crystal, space group, functional, Eg (QSGW with vertex corrections) [eV], minimum direct band gap from QSGW with vertex corrections [eV]
YSc5N6, C2/m, QSGW with the vertex, 1.28, 2.13